First-principles data

Rb2LiBiCl6 (space group P4/mmm) / DFT-LDA / cell volume V 283.2 Å³ / number of atoms in the cell 10
Ba4RhAu intermetallic (space group C2/m, no. 12) / MACE-MPA-0 (machine-learned potential) / volume of the unit cell 578.3 Å³ / number of atoms in the cell 12 / volume per atom 48.19 Å³